Q: What does r²SCAN give for fcc Fe [Fm-3m] (remark: not the ground state; doubtful)?
A: The conventional cell volume (4 atoms) is 48.45 Å³.

Q: What does r²SCAN give for LiSbO₃ [C2/m]?
A: The conventional cell volume (20 atoms) is 232.0 Å³ and the volume per atom is 11.60 Å³.

Task: estimate the r2SCANh result for Cu3AuTiTe4 [P-43m].
Answer: unit cell volume 227.4 Å³ and number of atoms in the cell 9

Task: estimate the PET-MAD-S 1.6 (machine-learned potential) result for 1T-PtTe₂.
Answer: volume of the unit cell 79.64 Å³ and number of formula units Z 1

Task: estimate the r²SCAN result for the Na-Hg compound Na₂Hg [P6/mmm].
Answer: cell volume V 76.35 Å³, number of formula units Z 1 and volume per atom 25.45 Å³

Q: What does r²SCAN give for Lu2PtGe6 [Cmce]?
A: The conventional cell volume is 1380 Å³, the number of formula units Z is 8 and the volume per atom is 19.17 Å³.

Task: estimate the r²SCAN result for TaGeP [P4/nmm].
Answer: unit-cell volume (6 atoms) 95.41 Å³

Q: What does Tersoff (force field) give for BeO (beryllium oxide) [Pm3̄n]?
A: The volume of the conventional unit cell is 116.5 Å³, the number of atoms in the cell is 12 and the volume per atom is 9.704 Å³.